First-principles data

Calculations on VLaO₄ (space group I4₁/a) with r2SCAN yield an effective mass of conduction electrons within the a–b plane of 2.8 m_e and a conduction-band effective mass along c of 6.3 m_e. With r²SCAN+rVV10, we obtain for Na2Tl3InBr6 (space group C2/m) an effective mass mn* for electrons 4° away from the c axis of 0.37 m_e, an electron effective mass along [010] of 0.38 m_e and a CB effective mass me* at 4° from the a* direction of 0.48 m_e. Calculations on monoclinic PrAl₃B₄O₁₂ with r2SCAN yield an effective mass mn* for electrons 3° away from the c axis of 0.94 m_e, an electron effective mass along [010] of 2.8 m_e and a CB effective mass me* at 3° from the a* direction of 7.2 m_e. Calculations on SnMgAg₂S₄ (space group I-4) with r2SCAN yield an effective mass of conduction electrons within the a–b plane of 0.23 m_e and a conduction-band effective mass along c of 0.21 m_e. With r2SCAN, we obtain for RhLi₃H₆ (space group Pnma) an electron effective mass along [010] of 0.37 m_e, an electron effective mass along the a axis of 0.50 m_e and a conduction-band effective mass along c of 0.75 m_e. Calculations on BiNiO4 (space group I41md) with r²SCAN+U yield an effective mass of conduction electrons within the a–b plane of 0.52 m_e and a conduction-band effective mass along c of 0.47 m_e. Calculations on PbNa₄F₆ (space group Cmcm) with r2SCAN yield a conduction-band effective mass along c of 0.71 m_e, an electron effective mass along the a axis of 0.78 m_e and an electron effective mass along [010] of 1.2 m_e. Calculations on PbBa₃O₄ (space group C2/m) with r2SCAN yield an electron effective mass along the a axis of 0.53 m_e, an electron effective mass along [010] of 0.60 m_e and a conduction-band effective mass along c of 48 m_e.